Computed values

Compound, Space group, Theory, Bulk modulus B [GPa], measured
SC16 gallium arsenide, Pa-3, PET-OMAD-S (machine-learned potential), 60, "GaAs (cubic, F-43m): bulk modulus 75 GPa"
rhombohedral La2ThO5, R-3m, r²SCAN, 140, -
tetragonal MgGaAlTe4, I-4, r2SCAN+rVV10, 32, -
tetragonal LaPdAl6, P4/mmm, r²SCAN, 90, -